First-principles data

DFT (r2SCAN) gives Hf$_2$TiNiRh$_2$Al$_3$ [Amm2] a mean interband ε2 from 800 to 2500 nm of 37. DFT (r2SCAN) predicts that CdHf(PO$_4$)$_2$ [C2/m] has an energy above hull of 27 meV/atom, a cohesive energy of 5.72 eV/atom, a density of 5.13 g/cm³ and a formation energy with spin-orbit coupling of -2.645 eV/atom. AM05 predicts that Zn$_2$Sc$_2$Zr [I4/mmm] (using the Mg$_2$Sc$_2$Zr cell parameters) has a density of states within about 0.2 eV of the Fermi level of 1.024 states/eV per atom. DFT (PBEsol) predicts that Fe5Pt2PdNi2 [P4/mmm] has a lattice constant a of 2.622 Å, a lattice constant c of 18.00 Å, a density of 11.99 g/cm³, a mean distance to the nearest neighbour of 2.539 Å, a shortest distance from Fe to its first shell of neighbours of 2.479 Å and a longest distance from Fe to its first shell of neighbours of 2.655 Å. B3LYP gives rock-salt PbSe [Fm-3m] a lattice constant a of 6.295 Å. In the lab, it shows a = 6.124 Å (cubic, 299 K). DFT (r2SCAN) gives Pd$_3$PtSb [C2/m] an interband ε2 (0.5 eV) of 96, an interband ε2 (0.75 eV) of 55, an interband ε2 (1 eV) of 40, an interband ε2 (1.25 eV) of 31, an interband ε2 (1.5 eV) of 22 and an interband ε2 (2 eV) of 16. DFT (r2SCAN) gives MgPd$_{14}$Au [Amm2] a net magnetic moment of 0.25 μB/atom. anisotropic Eliashberg theory in r²SCAN predicts that antiperovskite La3InO [Pm-3m] has a superconducting temperature by anisotropic Eliashberg theory in r2SCAN, with any correction for spin-orbit coupling of 0.0 K. optB88-vdW+SOC predicts that CeSn [Cmcm] (using the CeGa cell parameters) has a theoretical band gap of 0.00 eV. DFT (r2SCAN) predicts that Y2Ga2Si [C2/m] has an elastic constant (C11) of 156 GPa, an elastic constant (C12) of 56.3 GPa, an elastic constant (C13) of 29.9 GPa, an elastic constant (C22) of 135 GPa, an elastic constant (C23) of 71.7 GPa and an elastic constant (C33) of 141 GPa. r²SCAN with hybrid band edges predicts that amorphous Sc0.9Si0.1O1.55 on 3C-SiC (remark: a learned potential made the glass; this method failed its lab check) has an electron barrier of 2.749 eV. DFT (r2SCAN) gives SrNi$_2$Cu$_3$ [Cmcm] a reflectance (450 nm) of 54 %, a reflectance (550 nm) of 54 %, a reflectance (633 nm) of 56 % and a reflectance (650 nm) of 57 %.